La$_{4}$RuAl [C2/c]
functional: r²SCAN
site-projected magnetic moment of Ru: 0.06 Bohr magnetons

MgNiRhIn [F$\bar{4}$3m]
functional: r²SCAN
site-projected magnetic moment of Ni: 0.21 Bohr magnetons
site-projected magnetic moment of Rh: 0.09 Bohr magnetons

BaCrNiAs$_{2}$ [I$\bar{4}$m2]
functional: r²SCAN
site-projected magnetic moment of Cr: 2.74 Bohr magnetons
site-projected magnetic moment of Ni: -0.70 Bohr magnetons
site-projected magnetic moment of As: -0.15 Bohr magnetons

KCoB$_{4}$O$_{6}$F$_{3}$ [P2$_{1}$/c]
functional: r²SCAN+U
site-projected magnetic moment of Co: 2.64 Bohr magnetons